Calculations on Al substituting for Ge (AlGe) in germanium(II) sulfide (GeS) (space group P21/m) with r²SCAN+rVV10 with HSE06 band edges (remark: The perfect crystal gains by a distortion that a defect or a carrier set off in another calculation, so it is probably unstable at 0 K, and these numbers are for the undistorted form) yield a (+/0) charge transition level above the VBM of 0.11 eV, a (+/0) charge transition level below the CBM of 0.36 eV, a (0/-) charge transition level above the VBM of 0.17 eV and a (0/-) charge transition level below the CBM of 0.29 eV.
With DD-RSH-CAM, we obtain for La on Tm's site in LaTmO3 (space group Pnma) (remark: 4f levels left out) a (3-/4-) charge transition level above the VBM of 6.85 eV and a (3-/4-) charge transition level below the CBM of 0.90 eV.
Calculations on a Rh vacancy (VRh) in RhTe6I3 (space group R-3c) with r²SCAN+rVV10 with HSE06 band edges (remark: further charges may be stable) yield a (+/-) charge transition level above the VBM of 0.80 eV and a (+/-) charge transition level below the CBM of 0.62 eV.
With HSE06, we obtain for a native H interstitial (H_i) in Na2LiN3H6 (space group P42/m) a (+/-) charge transition level above the VBM of 3.30 eV and a (+/-) charge transition level below the CBM of 0.69 eV.
Calculations on F substituting for O (FO) in ilmenite-type SnTiO3 with HSE06 yield a (+/0) charge transition level above the VBM of 1.31 eV and a (+/0) charge transition level below the CBM of 0.58 eV.
Calculations on Al substituting for Zn (Al_Zn) in BaZn3V2O10H2 (space group R-3m) with HSE06 (remark: further charges may be stable; By its imaginary polar vibration the perfect crystal would distort at 0 K, and these numbers are for the undistorted form) yield a (+/0) charge transition level above the VBM of 3.39 eV and a (+/0) charge transition level below the CBM of 1.26 eV.
Calculations on a S vacancy (VS) in GaMg2AgS4 (space group I-42m) with HSE06 yield a (2+/0) charge transition level above the VBM of 1.34 eV, a (2+/0) charge transition level below the CBM of 1.93 eV, a (0/-) charge transition level above the VBM of 3.12 eV and a (0/-) charge transition level below the CBM of 0.15 eV.
Calculations on N substituting for Se (NSe) in SnCsSe3 (space group P-1) (site 2i at 0.19 0.62 0.61) with r²SCAN+rVV10 with HSE06 band edges yield a (0/-) charge transition level above the VBM of 1.51 eV and a (0/-) charge transition level below the CBM of 0.39 eV.
With HSE06, we obtain for a H interstitial defect (H_i) in BiSrS2F (space group P4/nmm) (remark: By its imaginary polar vibration the perfect crystal would distort at 0 K, and these numbers are for the undistorted form) a (+/0) charge transition level above the VBM of 1.22 eV and a (+/0) charge transition level below the CBM of 0.00 eV.
With r²SCAN+rVV10 with HSE06 band edges, we obtain for Al substituting for Zn (AlZn) in ZnHgSe2 (space group I-42d) (remark: further charges may be stable) a (+/0) charge transition level above the VBM of 1.00 eV and a (+/0) charge transition level below the CBM of 0.00 eV.
Calculations on an O vacancy (VO) in orthorhombic BIBO (site 4a at 0.21 0.31 0.54) with HSE06 (remark: further charges may be stable) yield a (2+/0) charge transition level above the VBM of 3.48 eV, a (2+/0) charge transition level below the CBM of 1.89 eV, a (0/2-) charge transition level above the VBM of 4.66 eV and a (0/2-) charge transition level below the CBM of 0.71 eV.
Calculations on a Mn interstitial defect (Mn_i) in wurtzite aluminium nitride (space group P63mc) with DD-RSH-CAM yield a (0/-) charge transition level above the VBM of 6.19 eV and a (0/-) charge transition level below the CBM of 0.28 eV.